formula; symmetry; theory; net magnetic moment [μB/formula unit]
HfZrMoAu; P4/nmm; r2SCAN; 0.00